Crystal  Space group  Functional  Phonon-limited resistivity at 300 K along the best direction, with spin-orbit coupling [μΩ cm]  Ratio of the highest to the lowest resistivity by direction, with spin-orbit coupling  Phonon-limited resistivity at 77 K by Ziman's formula, with spin-orbit coupling [μΩ cm]  Rise of the phonon-limited resistivity with temperature at 300 K, with spin-orbit coupling [% per K]  Drude lifetime of the electrons at 300 K, with spin-orbit coupling [fs]  Plasma energy in PBEsol, with spin-orbit coupling [eV]
B2 AlRh  Pm-3m  DFT-PBEsol  4.45  1.00  0.52  0.389  46.3  4.87